- B4PAsSb2 (R3m): LDA ΔH_f 0.19 eV per atom
- Ba8Ti3Nb4O24 (No. 164): r²SCANh ΔH_f -3.29 eV per atom
- Zr3N2 (R-3c): MACE-MPA-0 (machine-learned potential) ΔH_f -1.46 eV per atom
- KTlInF7 (No. 74), Imm2-ordered, unlike-pair fraction 0%: PBEsol ΔH_f -2.32 eV per atom